First-principles data

We ran PBEsol on La4CON2 (space group No. 139) and found that its cell volume (32 atoms) is 585.3 Å³.
We ran PBE on AgCl2 (space group No. 61) and found that its cell volume (Z = 4) is 320.6 Å³.
We ran r²SCAN on ThCr2Si2 (space group I4/mmm) and found that its cell volume is 179.5 Å³, its number of formula units Z is 2 and its volume per atom is 17.95 Å³.
We ran HSE06 on CrPrO3 (space group No. 167) and found that its cell volume (hexagonal axes) is 342.3 Å³, its number of atoms in the cell is 30 and its volume per atom is 11.41 Å³.
When Sc2IrCo (space group I41/amd) is calculated with PBEsol, the cell volume (32 atoms) is 495.4 Å³.
When Pt5AlSi (space group P4/mmm) is calculated with PBEsol, the cell volume (Z = 1) is 104.3 Å³ and the volume per atom is 14.90 Å³.
When Zr2TiN3 (space group P-62c) is calculated with r²SCAN, the cell volume is 146.8 Å³, the number of atoms in the cell is 12 and the volume per atom is 12.24 Å³.
When ZnRb2GeTe4 (space group No. 15) is calculated with HSE06, the cell volume (64 atoms) is 2461 Å³ and the volume per atom is 38.46 Å³.
We ran r²SCAN on CuGdGe24Si32P5H (space group No. 1) and found that its cell volume is 1329 Å³, its number of formula units Z is 1 and its volume per atom is 20.76 Å³.
We ran r²SCAN on Ti2Co3Al2 (space group R3m) and found that its cell volume (hexagonal axes) is 283.2 Å³ and its number of formula units Z is 3.
We ran MS0 on hexagonal ZrO (space group No. 189) and found that its cell volume is 77.37 Å³ and its number of atoms in the cell is 6.
When TaGaN2 (space group No. 194) is calculated with r²SCAN, the cell volume (8 atoms) is 80.00 Å³.
We ran r²SCAN on Er2SiO5 (space group No. 15) and found that its cell volume (Z = 8) is 800.0 Å³ and its volume per atom is 12.50 Å³.
When Ni2Pt3Ru (space group No. 156) is calculated with r²SCAN, the cell volume (6 atoms) is 82.69 Å³.
We ran PET-MAD-S 1.6 (machine-learned potential) on Al2Ru4NbTi (space group No. 166) and found that its cell volume (hexagonal axes) is 341.3 Å³ and its number of atoms in the cell is 24.
When SiGe4C3 (space group No. 215) is calculated with PBE, the cell volume (8 atoms) is 116.8 Å³.